Computed values

With DFT-r2SCAN, we obtain for LaHfSbO6 (P312, trigonal) a unit cell volume of 129.2 Å³ and a number of formula units Z of 1. Calculations on MgTiRhTl (F-43m, cubic) with optB88-vdW yield a unit cell volume of 279.7 Å³ and a number of atoms in the cell of 16.